Simulation summary

thiourea (CH4N2S) phase VI, at 1 GPa by LDA → computed band gap 2.99 eV
Sr4Ca3MnO8 (strontium calcium manganese oxide) (R-3m, #166) by r2SCAN+U → computed band gap 3.15 eV
CsPbPuS3 (cesium lead plutonium sulfide) (P21/m, #11) by HSE06 → computed band gap 1.96 eV
tetragonal BaO2 (I4/mmm) by HSE06 → computed band gap 3.82 eV